Computed values

When monoclinic double perovskite MoCaSr2O6 is calculated with r2SCANh, the unit-cell volume (20 atoms) is 274.2 Å³. When Mg2CdZn3S6 [P3m1] is calculated with DFT-r2SCAN, the cell volume V is 208.3 Å³ and the number of formula units Z is 1. When ZnCaPH [R-3m] is calculated with SOGGA11, the unit cell volume (hexagonal axes, Z = 6) is 421.0 Å³ and the volume per atom is 17.54 Å³. We ran PET-OMat-S (machine-learned potential) on MnCrPAs [P3m1] and found that its volume of the unit cell (Z = 1) is 57.49 Å³. When AlGaNP [P-4m2] is calculated with DFT-HSE06, the unit cell volume (8 atoms) is 120.9 Å³ and the volume per atom is 15.11 Å³. When CaSr2BN3 [P4/mmm] is calculated with DFT-r2SCAN, the conventional cell volume (Z = 1) is 115.7 Å³ and the volume per atom is 16.53 Å³. When Sc2SeTe2 [R3m] is calculated with MACE-MPA-0+D3(BJ) (machine-learned potential), the conventional cell volume (hexagonal axes) is 399.5 Å³, the number of formula units Z is 3 and the volume per atom is 26.64 Å³. We ran r2SCAN+rVV10 on ScPtCo4 [F-43m] and found that its volume of the unit cell (Z = 4) is 307.1 Å³. When AlCo2Si3 [Pn-3m] is calculated with DFT-PBEsol, the volume of the unit cell is 155.7 Å³, the number of atoms in the cell is 12 and the volume per atom is 12.98 Å³. We ran DFT-r2SCAN on GaCuNi [P4mm] and found that its unit cell volume is 71.04 Å³ and its number of atoms in the cell is 6. When ZrSc2O [P63/mmc] is calculated with DFT (LDA), the volume of the conventional unit cell is 130.3 Å³, the number of atoms in the cell is 8 and the volume per atom is 16.28 Å³. We ran DFT-r2SCAN on barium monoselenide (BaSe) [P63/mmc] and found that its cell volume V is 145.1 Å³ and its number of formula units Z is 2. We ran DFT-PBEsol on lanthanum lutetium oxide (LaLuO3) [P3m1] and found that its unit cell volume is 71.43 Å³ and its number of atoms in the cell is 5. When Ba2BiFeS5 [Pnma] is calculated with r2SCAN+D4, the volume of the unit cell is 960.5 Å³ and the number of atoms in the cell is 36. When ErCo2B2 [I4/mmm] is calculated with DFT-r2SCAN, the unit-cell volume is 113.8 Å³, the number of atoms in the cell is 10 and the volume per atom is 11.38 Å³. We ran DFT-r2SCAN on Ca2Sr3Ba6 [C2/m] and found that its cell volume V (Z = 2) is 1327 Å³. When TlZnAsSe [R3m] is calculated with LAK, the volume of the conventional unit cell (hexagonal axes) is 339.7 Å³ and the number of atoms in the cell is 12. We ran PET-OMat-S (machine-learned potential) on HgZn3Se2Te2 [Amm2] and found that its unit cell volume is 452.5 Å³, its number of atoms in the cell is 16 and its volume per atom is 28.28 Å³. When AgHgS [Cmcm] is calculated with DFT-PBEsol, the cell volume is 298.8 Å³ and the number of atoms in the cell is 12. When HfZrN2 [P4/mmm] is calculated with DFT-PBEsol, the unit cell volume is 46.38 Å³, the number of formula units Z is 1 and the volume per atom is 11.60 Å³. When AlGa3InSb5 [Imm2] is calculated with DFT-r2SCAN, the cell volume is 603.9 Å³, the number of formula units Z is 2 and the volume per atom is 30.19 Å³. When PtK2As2Se6 [P-3] is calculated with r2SCAN+rVV10, the cell volume V (11 atoms) is 293.5 Å³. When CsZn2Al2 [I4/mmm] is calculated with PET-OMat-S (machine-learned potential), the unit cell volume (Z = 2) is 257.2 Å³. We ran AM05 on BiNi4In4Sb3 [P-43m] and found that its cell volume V (Z = 1) is 241.4 Å³.